compound, symmetry, method, energy above the hull (EAH) [meV/atom], atomization energy per atom [eV atom⁻¹], density of states at the Fermi energy [per eV per atom], γ_bare [mJ/(mol K²)], ρ [g/cm³]
Mg3Rh5B2, P4/mbm, DFT-r2SCAN, 0.0, 5.07, 0.29, 6.8, 7.78